Crystal, Symmetry, Case, Method, Remark, Result
CO2, Pa-3, -, LDA, -, lowest q = 0 optical phonon frequency ν_opt (minus sign if imaginary) 81.05 cm⁻¹
Yb2Sn2O7, Fd-3m, -, r2SCAN, -, Sn–O nearest-neighbor distance 2.05 angstrom; Yb–O nearest-neighbor distance 2.23 angstrom
Zr2CoSi2, C2/m, +1.6% uniaxial strain along [010], r2SCAN, without LO-TO splitting, top zone-centre optical mode 411 cm⁻¹
strontium indate (SrIn2O4), Pnma, -, r²SCAN+rVV10, -, bulk modulus B0 151 GPa
ZnBa2SbP, P21/m, -, r²SCAN+rVV10, -, average on-site IFC (Ba) 61 N/m; average on-site IFC (Zn) 90 N/m; average on-site IFC (Sb) 70 N/m; average on-site IFC (P) 108 N/m
RhAgK2H6, P-3m1, using the Rb2AgRhH6 cell parameters, PBEsol, without LO-TO splitting, top zone-centre optical mode 1820 cm⁻¹
Be2SeS, I-42d, -, r2SCAN, -, second-order elastic constant C11 149 GPa; second-order elastic constant C12 57.4 GPa; second-order elastic constant C13 57.8 GPa; second-order elastic constant C33 149 GPa; second-order elastic constant C44 78.7 GPa; second-order elastic constant C66 78.3 GPa
Au2BaSiSe4, I222, -, SCAN, doubtful: it includes the strain energy of another functional's geometry, ΔEf -0.85 eV per atom
AlBa3N3, P63/m, -, r2SCAN, -, computed band gap Eg 0.56 eV
Hg2CuTi-type CoMn2Ge, -, "[110] axis strained by +3.6%, remaining dimensions unchanged", MACE-MPA-0 (machine-learned potential), -, strain energy Es 13.30 meV per atom; longitudinal stress in uniaxial tension (+) or compression (−) 9.537 GPa
Ti3Mn5Ca3Sr5O24, P1, -, r²SCAN+U shifted to the HSE06 gap, -, computed blueshift of the absorption onset from the bandgap 0.28 eV; lowest photon energy with direct absorption coefficient α_dir ≥ 10 μm⁻¹ 2.80 eV; direct absorption coefficient at 589 nm 0.00 per μm; limiting efficiency of a 0.5-micrometre-thick solar cell based on the direct absorption spectrum 14.2 %
Cu4BP, P4/mmm, -, mBEEF, -, DOS within ~0.2 eV of EF 0.393 states/eV per atom